HSE06 with spin-orbit coupling where it matters, at 300 K predicts that BaHo2O4 in Pnma (remark: without spin-orbit coupling) has an electron density-of-states effective mass (HSE06) of 0.67 mₑ.

HSE06 hybrid DFT predicts that InGaF6 in R-3 has an electron density-of-states effective mass (HSE06) of 0.51 mₑ, an electron complexity factor (HSE06) of 1, a smallest principal electron effective mass (HSE06) of 0.48 mₑ, a HSE06 electron effective mass along the heaviest direction of 0.53 mₑ, an assured electron complexity factor (HSE06) of 1 and an assured conduction-band density of states effective mass at the HSE06 level of 0.51 mₑ.